DFT results

Formula & Space group & Method & Remark & Magnetic moment [μB/formula unit] \\
\hline
RuLaSi & I4$_{1}$md & PBE & - & 0.00 \\
ZnTe & R3c & PBE & - & 0.00 \\
Zn$_{2}$Ni$_{4}$K$_{2}$O$_{7}$ & P4$_{2}$/mnm & r2SCAN & - & 0.00 \\
CuBS & R3m & PBE & - & 0.00 \\
Fe3Ir4Si & I4/mmm & optB86b-vdW & not the ground state & 7.96 \\
Na2Mn2As2O7(AsO4) & C2 & PBE+U & - & 9.0 \\
FeYO$_{3}$ & Pm$\bar{3}$m & PBEsol+U & another spin order may be lower & 4.88 \\
HfO2 & Pbcn & PBE & - & 0.00 \\
BaRbPS$_{4}$ & Pnma & r2SCAN+rVV10 & - & 0.00 \\
Fe3Sn & P63/mmc & PBE & - & 6.60 \\
FeTi$_{63}$ & Fmm2 & r2SCAN & the magnetic order is undecided & 0.00 \\
EuTiCr3As5 & P63mc & r2SCAN & - & 10.01 \\
Ru5Ir7 & Cm & r2SCAN & - & 0.00 \\
UN & Fm$\bar{3}$m & vdW-DF-cx & - & 1.23 \\
Nb$_{3}$O$_{5}$F$_{4}$ & P1 & r2SCAN+rVV10 & the magnetic order is undecided & 0.28 \\
ThAuN & R$\bar{3}$m & r2SCAN+rVV10 & - & 0.00 \\
TiPrN$_{2}$ & Pnma & r2SCAN & 4f moments left out & 0.00 \\
Hf7Mo9Si8 & Pm & r2SCAN & - & 0.00 \\
OsTl$_{3}$Cs$_{2}$O$_{6}$ & C2/m & r2SCAN & - & 1.00 \\
FeMn$_{2}$CSn & P4/mmm & revPBE & another spin order may be lower & 4.13 \\
Hf3TiTe2 & C2/m & r2SCAN+rVV10 & - & 0.00 \\
Fe$_{2}$KCsS$_{4}$ & P$\bar{1}$ & r2SCAN & - & 0.00 \\
Hg$_{3}$Rb$_{3}$Cs & P6$_{3}$/m & r2SCAN & - & 0.00 \\
Mg$_{2}$Sb$_{3}$I & C2/c & r2SCAN+rVV10 & - & 0.00 \\